DFT results

* WAl3 (space group P4/mmm): DFT-r2SCAN unit cell volume 62.11 Å³, number of formula units Z 1
* K2Ba2GaGe2 (space group C2/m, monoclinic): DFT-r2SCAN unit cell volume 1059 Å³, number of formula units Z 4
* TaNb2P3 (space group Immm, orthorhombic): DFT (LDA) unit cell volume 187.7 Å³, number of atoms in the cell 12, volume per atom 15.64 Å³
* BaMg3Zn2 (space group P6/mmm, hexagonal): DFT-r2SCAN unit cell volume 450.2 Å³, number of atoms in the cell 18, volume per atom 25.01 Å³
* Ga2GeSe (space group P-3m1, trigonal): DFT-HSE06 unit cell volume 200.1 Å³, number of atoms in the cell 8, volume per atom 25.01 Å³
* Cu2ZnGeTe4 (space group I-4): BEEF-vdW unit cell volume 461.9 Å³, number of atoms in the cell 16, volume per atom 28.87 Å³
* Ba2TeSe (space group P4/mmm, tetragonal): DFT (LDA) unit cell volume 150.3 Å³, number of formula units Z 1, volume per atom 37.57 Å³
* GeSSe (space group Cmmm): SevenNet-l3i5+D3(BJ) (machine-learned potential) (remark: doubtful: it relaxed to a cell whose proportions differ from the given one's by over 8%) unit cell volume 304.0 Å³, number of formula units Z 4
* chalcopyrite CaGeN2: DFT-PBEsol unit cell volume (16 atoms) 208.2 Å³
* Y2S2Te (space group P-3m1, trigonal): r2SCAN-L unit cell volume (Z = 1) 131.7 Å³
* Ra3CaO4 (space group Cmmm): DFT-HSE06 unit cell volume 335.3 Å³, number of atoms in the cell 16
* Cd5HgS6 (space group P3m1, trigonal): Stillinger-Weber (force field) unit cell volume 298.6 Å³, number of formula units Z 1